Crystal & Symmetry & System & Theory & Remark & Result \\
\hline
Ba2ZnSi2O7 & C2/c & substitutional Al on the Zn site, in the growth that favours it most & r²SCAN with HSE06 band edges & further charges may be stable & ΔE_f(q = +1) with the Fermi energy at the VBM -3.70 eV; ΔE_f(q = -1) with the Fermi energy at the VBM 7.58 eV \\
beta-GeS2 & P21/c & Ga on Ge's site, site 4e at 0.17 0.69 0.78, in the growth that favours it most & r²SCAN+rVV10 with HSE06 band edges & - & ΔE_f(q = +1) with the Fermi energy at the VBM 1.08 eV; ΔE_f(q = 0) with the Fermi energy at the VBM 1.11 eV; ΔE_f(q = -1) with the Fermi energy at the VBM 2.13 eV \\
AgIn3P2Te2 & P-4m2 & substitutional O on the P site, in the growth that favours it most & r²SCAN+rVV10 with HSE06 band edges & further charges may be stable & ΔE_f(q = 0) with the Fermi energy at the VBM 2.56 eV; ΔE_f(q = -1) with the Fermi energy at the VBM 2.90 eV \\
CuAlSnSe4 & I-4 & Pr on Cu's site, in the growth that favours it most & r²SCAN+rVV10 with HSE06 band edges & further charges may be stable & ΔE_f(q = +2) with the Fermi energy at the VBM 1.29 eV; ΔE_f(q = +1) with the Fermi energy at the VBM 2.22 eV; ΔE_f(q = 0) with the Fermi energy at the VBM 3.02 eV \\
aluminum molybdenum oxide Al2MoO6 & P42/mnm & substitutional Cl on the O site, site 8j at 0.3 0.3 0.33, in the growth that favours it most & r²SCAN with HSE06 band edges & further charges may be stable & ΔE_f(q = +1) with the Fermi energy at the VBM 0.56 eV \\
SrLaSbTe & R3m & Y on Sr's site, in the growth that favours it most & r²SCAN+rVV10 with HSE06 band edges & - & ΔE_f(q = +1) with the Fermi energy at the VBM -0.67 eV; ΔE_f(q = 0) with the Fermi energy at the VBM 0.22 eV \\
SrCuTeF & P4/nmm & F vacancy, in the growth that favours it most & r²SCAN with HSE06 band edges & - & ΔE_f(q = +1) with the Fermi energy at the VBM 1.01 eV; ΔE_f(q = 0) with the Fermi energy at the VBM 2.18 eV; ΔE_f(q = -1) with the Fermi energy at the VBM 4.54 eV \\
NaSmSe2 & R-3m & Na vacancy, in the growth that favours it most & r²SCAN+rVV10 with HSE06 band edges & further charges may be stable & ΔE_f(q = +1) with the Fermi energy at the VBM 1.92 eV; ΔE_f(q = 0) with the Fermi energy at the VBM 1.77 eV; ΔE_f(q = -1) with the Fermi energy at the VBM 1.83 eV \\
Ba2YAlSe5 & P-1 & Cr on Y's site, in the growth that favours it most & r²SCAN+rVV10 with HSE06 band edges & further charges may be stable & ΔE_f(q = +2) with the Fermi energy at the VBM 0.83 eV; ΔE_f(q = +1) with the Fermi energy at the VBM 0.47 eV; ΔE_f(q = 0) with the Fermi energy at the VBM 0.66 eV; ΔE_f(q = -1) with the Fermi energy at the VBM 2.41 eV; ΔE_f(q = -2) with the Fermi energy at the VBM 5.06 eV \\
Cu2ZnSnS4 & Pmn21 & S vacancy, site 4b at 0.24 0.16 0.36, in the growth that favours it most & r²SCAN with HSE06 band edges & further charges may be stable & ΔE_f(q = 0) with the Fermi energy at the VBM 1.12 eV \\
α-PbO2-type magnesium fluoride & - & Li interstitial, in the growth that favours it most & r²SCAN with HSE06 band edges & - & ΔE_f(q = +1) with the Fermi energy at the VBM -6.50 eV; ΔE_f(q = 0) with the Fermi energy at the VBM 2.91 eV \\
C18H18Br2N2 & P21/c & substitutional O on the N site, in equilibrium with the phases into which the crystal would decompose & r²SCAN+rVV10 with HSE06 band edges & - & ΔE_f(q = +1) with the Fermi energy at the VBM -1.23 eV; ΔE_f(q = 0) with the Fermi energy at the VBM 0.29 eV; ΔE_f(q = -1) with the Fermi energy at the VBM 4.37 eV \\